We ran r²SCAN+rVV10 on Na5USe5 in C2/m and found that its nearest-neighbour U–Se distance is 2.73 Å and its nearest-neighbour Na–Se distance is 2.80 Å.
We ran r²SCAN on α′-Ca(BH4)2 in I-42d and found that its nearest-neighbour B–H distance is 1.21 Å and its nearest-neighbour Ca–H distance is 2.31 Å.
We ran r²SCAN+rVV10 on Na2NpTe3 in C2/m, no. 12 and found that its nearest-neighbour Np–Te distance is 3.05 Å and its nearest-neighbour Na–Te distance is 3.13 Å.
When YCo2Ga3 in Cmcm is calculated with r²SCAN, the nearest-neighbour Co–Ga distance is 2.35 Å and the nearest-neighbour Y–Ga distance is 2.96 Å.
We ran r²SCAN+rVV10 on Fr2LiYbBr6 in Fm-3m, no. 225 and found that its nearest-neighbour Li–Br distance is 2.73 Å, its nearest-neighbour Yb–Br distance is 2.75 Å and its nearest-neighbour Fr–Br distance is 3.88 Å.
We ran r²SCAN+rVV10 on RbHgPuS3 in Cmcm, no. 63 and found that its nearest-neighbour Hg–S distance is 2.46 Å, its nearest-neighbour Pu–S distance is 2.83 Å and its nearest-neighbour Rb–S distance is 3.31 Å.
When CaNi4P3 in P4/mmm, no. 123 is calculated with r²SCAN, the nearest-neighbour Ni–P distance is 2.24 Å and the nearest-neighbour Ca–P distance is 2.94 Å.
When Ce2SBr2 in R-3m, no. 166 is calculated with r²SCAN+rVV10, the nearest-neighbour Ce–S distance is 2.85 Å and the nearest-neighbour Ce–Br distance is 3.03 Å.
We ran r²SCAN+U+rVV10 on CsMoBr6 in C2/c, no. 15 and found that its nearest-neighbour Mo–Br distance is 2.50 Å and its nearest-neighbour Cs–Br distance is 3.68 Å.
When HoICl2 in C2/m, no. 12 is calculated with r²SCAN+rVV10, the nearest-neighbour Ho–Cl distance is 2.62 Å and the nearest-neighbour Ho–I distance is 3.00 Å.
When La2Pr2O4Se3 in Amm2, no. 38 is calculated with r²SCAN, the nearest-neighbour La–O distance is 2.34 Å, the nearest-neighbour Pr–O distance is 2.40 Å and the shortest Se–Se distance is 2.48 Å.
We ran r²SCAN on K2NaFeH6 in C2/c, no. 15 and found that its nearest-neighbour Fe–H distance is 1.62 Å, its nearest-neighbour Na–H distance is 2.34 Å and its nearest-neighbour K–H distance is 2.76 Å.